ZnSe, +2.25% biaxial strain in the (001) plane, other dimensions held
functional: PW91
hole effective mass (harmonic mean over directions): 0.196 m_0
E(ε) − E(0): 8.428 meV per atom
average in-plane normal stress (+ tensile, − compressive): 2.575 GPa
lab value: unstrained ZnSe (zincblende, F-43m): hole mass 0.6 m_e

BeZnS2 in P3m1, +3% uniaxial strain along [0001]
functional: DFT-r2SCAN
hole effective mass (harmonic mean over directions): 0.557 m_0

SnSiO₄ in Cmmm
functional: DFT-PBE
hole effective mass (harmonic mean over directions): 1.409 m_0

c-BAs, +1.6% biaxial strain in the (111) plane
functional: optB88-vdW
hole effective mass (harmonic mean over directions): 0.236 m_0
E(ε) − E(0): 7.312 meV per atom
average in-plane normal stress (+ tensile, − compressive): 5.069 GPa

MgCdTe₂ in P4̄m2
functional: DFT-r2SCAN
hole effective mass (harmonic mean over directions): 0.338 m_0
mixing enthalpy with respect to F4̄3m CdTe and F4̄3m MgTe: 1.838 meV per atom

AgGaS2 in I-42d, on the lattice of AgGaSe2
functional: GLLB-SC
hole effective mass (harmonic mean over directions): 0.474 m_0

Rb₂Te in Fm3̄m, on the lattice of Rb2Se
functional: DFT-PBE
remark: doubtful
hole effective mass (harmonic mean over directions): 1.869 m_0

Na₂LiRh₃O₆ in C2/m
functional: DFT-PBE
remark: doubtful
hole effective mass (harmonic mean over directions): 3.917 m_0